crystal & space group & system & method & remark & result \\
\hline
InCr₂VO₆ & R3 & - & r2SCAN+U & - & specific isochoric heat capacity cv at T = 298 K 0.506 J/g·K \\
Au₃InSb₂ & I4/mmm & - & r2SCAN meta-GGA & - & unscreened Drude ħω_p 7.42 eV; unscreened plasma energy (minimum over polarisation directions) 3.64 eV; lowest plasmon excitation energy 10.08 eV; LSPR quality factor −ε′/ε″ (λ = 633 nm) 1.1; solar absorptance at zero transmittance 19 %; luminous transmittance T_lum for a 10 nm thin film 14 % \\
a-AsSeS (atomic ratio As:Se:S = 37:24:39) & - & - & r2SCAN+rVV10 & a learned potential made the glass & density d 3.53 g/cm³ \\
MgCdSb4 & F222 & temperature: 600, bands: hse06, carriers: electrons, doping: 19 & perturbation theory (r2SCAN) & - & electronic relative permittivity εel provided to AMSET 14.8 \\
K₃AmF₇ & Cm & - & r2SCAN shifted to the HSE06 gap & - & lowest photon energy with direct absorption coefficient α_dir ≥ 1 μm⁻¹ 3.56 eV; theoretical E_onset − Eg 0.03 eV; lowest photon energy with direct absorption coefficient α_dir ≥ 10 μm⁻¹ 5.95 eV; linear absorption coefficient (direct transitions, 589 nm) 0.00 per μm; photovoltaic efficiency limit of a 0.5 μm film from direct optical transitions 0.3 % \\
Al₂GeTe & I-42d & - & r2SCAN+rVV10 & without LO-TO splitting & maximum zone-center phonon frequency (no LO-TO splitting) 390 cm-1 \\
Rb2PbP2S6 & R-3m & - & r2SCAN+rVV10 & - & distance to the convex hull 73 meV/atom; cohesive energy (E_coh) 3.55 eV atom⁻¹; ρ_calc 3.41 g/cm³; formation enthalpy with spin-orbit coupling -0.771 eV atom⁻¹ \\
ThP₄O₁₂ & P-1 & - & HSE06 hybrid DFT & - & theoretical smallest valence-to-conduction band separation at the same k-point 7.69 eV; bandgap calculated with spin–orbit coupling (SOC) 7.69 eV; theoretical smallest direct gap including spin–orbit coupling (SOC) 7.69 eV \\